Simulation summary

PBEsol run on Ti4CdAu (No. 59) finished: Debye characteristic temperature from elastic data = 299.2 K
r2SCAN run on Tl2MnGeTe4 (I-42m) finished: Debye characteristic temperature from elastic data = 138.4 K
LDA run on TaW5 (No. 65) finished: Debye characteristic temperature from elastic data = 364.4 K
PBEsol run on RbZn2BO3Br2 (No. 155) finished: Debye characteristic temperature from elastic data = 227.5 K
PBEsol run on CuFeSb (No. 129) finished: Debye characteristic temperature from elastic data = 321.6 K
PBEsol run on SrHOI (No. 186) finished: Debye characteristic temperature from elastic data = 209.2 K
PBEsol run on Ga3Al2As2Sb3 (No. 119) finished: Debye characteristic temperature from elastic data = 290.1 K
PBEsol run on Rb4ZnP2 (R-3m) finished: Debye characteristic temperature from elastic data = 159.0 K